hexagonal YMgGa (P-62m) by r²SCAN => plasmonic quality factor −ε1/ε2 at 633 nm 0.09, absorptance averaged over the solar spectrum in the opaque limit 41 %, visible light transmittance of a 10 nm film 18 %, width of the hyperbolic region 0.00 eV, ⟨ε2^inter⟩ (800–2500 nm) 36